KNiAl2(PO4)3·2H2O [No. 15] | r2SCAN+U | unit cell volume (100 atoms): 1091 Å³
Y3TaS7 [No. 63] | MACE-MPA-0 (machine-learned potential) | unit cell volume: 1015 Å³ | number of atoms in the cell: 44 | volume per atom: 23.08 Å³
Ba2ZnN2 [No. 139] | r2SCAN+rVV10 | unit cell volume (Z = 2): 221.3 Å³ | volume per atom: 22.13 Å³
PbCd2Te3 [No. 15] | PET-OMAD-S (machine-learned potential) | unit cell volume: 693.9 Å³ | number of formula units Z: 4
KYOS [No. 25] | SevenNet-0+D3(BJ) (machine-learned potential) | unit cell volume (Z = 1): 106.7 Å³
BaTi5O11 [P21/c] | B3LYP | unit cell volume: 826.9 Å³ | number of formula units Z: 4
alamosite (PbSiO3) | optB88-vdW | unit cell volume (60 atoms): 904.2 Å³
TiW2TaC4 [No. 12] | r2SCAN meta-GGA | unit cell volume (Z = 2): 168.5 Å³ | volume per atom: 10.53 Å³